r2SCAN gives LuAgPb [P-62m] a N_5d(EF) of Lu in states/(eV·Lu atom) of 0.25, a N_4f(EF) of Lu in states/(eV·Lu atom) of 0.00, a N_4d(EF) of Ag in states/(eV·Ag atom) of 0.013, a N_6s(EF) of Pb in states/(eV·Pb atom) of 0.002 and a N_6p(EF) of Pb in states/(eV·Pb atom) of 0.075.
r2SCAN gives Sr6Nb2O11 [P1] a modulus of rigidity of 49.2 GPa, a modulus of elasticity in tension of 127 GPa, a lateral contraction ratio ν of 0.29, a crystal density of 5.03 g cm⁻³, a bulk modulus (K) of 98.3 GPa and a universal anisotropy of 0.15.
r2SCAN with HSE06 band edges predicts that Pr at the Mg position (PrMg) in Mg3WN4 [Pmn21] (2a site (0, 0.16, 0), most favorable growth conditions for the defect) has a charge-state +1 formation energy (EF at the VB maximum) of -1.67 eV, a charge-state 0 formation energy (EF at the VB maximum) of 2.08 eV and a charge-state -1 formation energy (EF at the VB maximum) of 6.36 eV.
r2SCAN predicts that Mg2Rh3Te [P-3m1] has a spin-wave bandwidth of 561 meV.
r2SCAN predicts that ordered Cs0.5Rb0.5NaTiO3 [Amm2] has a highest Γ-point phonon frequency of the simulation cell of 809.6 1/cm.
r2SCAN predicts that In6AlSb7 [R3m] (remark: doubtful: the gap is so narrow that the bands may be inverted) has a harmonic mean of the directional hole effective masses of 0.045 m_0.
r2SCAN predicts that CaY3Ru [C2/m] has a N_3d(EF) of Ca in states/(eV·Ca atom) of 0.55, a N_4d(EF) of Y in states/(eV·Y atom) of 0.71 and a N_4d(EF) of Ru in states/(eV·Ru atom) of 0.33.
r2SCAN + SOC gives Y2Co2Ru [C2/c] an orbital magnetic moment of yttrium with spins along the b axis of -0.003 Bohr magnetons and an orbital magnetic moment of cobalt with spins along the b axis of 0.070 Bohr magnetons.
r2SCAN shifted to the HSE06 gap predicts that RaSrP6 [Cm] has a static index of refraction (electronic only) of 3.11, an ion-clamped dielectric constant of 9.67, an optical constant n at 589 nm of 3.53, a long-wavelength Δn of 0.512, a Δn(589 nm) of 0.407 and a threshold energy for direct absorption of 1 per micrometer of 1.18 eV.
HSE06 gives Cs2NiBrCl5 [I4mm] (+1.2% biaxial strain in the (001) plane) a conduction-band effective mass of 1.17 m_0.
r2SCAN with HSE06 band edges gives Tm on top of ZnTe(001) (remark: this method failed a lab check: a barrier's change between two contacts on one III–V crystal; this method failed a lab check: a barrier's change between two nitrides or other such compounds on Si or Ge; 4f levels left out) a ΦBn of 0.602 eV and a ΦBp of 1.36 eV.
r2SCAN gives the Zn-As pair (ZnSi–AsSi) in Si a lowest energy found relative to the nearest-neighbour configuration for defects 3.85 Å apart in charge state -1 of 0.63 eV, a lowest energy found relative to the nearest-neighbour configuration for defects 4.52 Å apart in charge state -1 of 0.74 eV and a lowest energy found relative to the nearest-neighbour configuration for defects 5.45 Å apart in charge state -1 of 0.81 eV.